Computed values

RuAg2Zn5 (I4/mmm, No. 139) was studied in DFT (r2SCAN), where its volume equals 14.5 Å³/atom. CuFe2(P2O7)2 (P21/c, No. 14) was studied in r2SCAN+U, where its electron effective mass along a direction 2° from the reciprocal axis c* equals 8.4 m_e and its conduction-band effective mass at 2° from the a axis equals 36 m_e.